According to CCSD(T) embedded in RPA+, a neutral oxygen vacancy (V_O) in rhombohedral LiTaO3 (neutral) (remark: this method missed its lab check) has an E_f (μ = 1/2 E(O2), free molecule) of 7.10 eV.